First-principles data

At the r2SCAN+rVV10 level, amorphous Sn78Ge22 oxide (remark: a learned potential made the glass; this method failed its lab check; its conductivities tend to be low) shows a kAF (T = 100 K) of 0.409 W/(m·K), a kAF (T = 150 K) of 0.545 W/(m·K), a kAF (T = 200 K) of 0.640 W/(m·K), a kAF (T = 250 K) of 0.708 W/(m·K), a kAF (T = 400 K) of 0.816 W/(m·K) and a kAF (T = 500 K) of 0.849 W/(m·K). According to r2SCAN+rVV10, melt-quenched amorphous SiN:H (74 at.% Si, 17 at.% N and 9 at.% H, density 2.413 g/cm³) (remark: a learned potential made the glass; this method failed its lab check; its conductivities tend to be low) has a kAF (T = 100 K) of 0.409 W/(m·K), a kAF (T = 150 K) of 0.551 W/(m·K), a kAF (T = 200 K) of 0.635 W/(m·K), a kAF (T = 250 K) of 0.687 W/(m·K), a kAF (T = 400 K) of 0.757 W/(m·K) and a kAF (T = 500 K) of 0.776 W/(m·K). According to r2SCAN+rVV10, melt-quenched amorphous Zn–Ge–Ga–O (28.3 at.% Zn, 10.9 at.% Ge, 4.3 at.% Ga and 56.5 at.% O) (remark: a learned potential made the glass; this method failed its lab check; its conductivities tend to be low) has a kAF (T = 600 K) of 0.795 W/(m·K). At the r2SCAN+rVV10 level, melt-quenched amorphous Al–Si–O–N (30.2 at.% Al, 12.9 at.% Si, 28.4 at.% O and 28.4 at.% N) (remark: a learned potential made the glass; this method failed its lab check; its conductivities tend to be low) shows a kAF (T = 100 K) of 0.529 W/(m·K), a kAF (T = 150 K) of 0.848 W/(m·K), a kAF (T = 200 K) of 1.09 W/(m·K), a kAF (T = 250 K) of 1.27 W/(m·K), a kAF (T = 400 K) of 1.58 W/(m·K) and a kAF (T = 500 K) of 1.68 W/(m·K).